DFT results

## AlZr [P4/nmm]
DFT (PBEsol) results
300 K lattice-scattering resistivity in the basal plane: 26.88 micro-ohm cm
phonon-limited electrical resistivity ρc at room temperature: 76.15 micro-ohm cm
λe-ph: 0.783
electron mean free path (EMFP) at room temperature: 3.333 nm
measured: AlZr (Cmcm): resistivity 105 μΩ cm (293 K)

## CaAu5(100) surface [F-43m], top layer a half-occupied layer of Au, then 2 Au
r2SCAN meta-GGA results
isotropic surface stress f (tensile positive): 1.3 N/m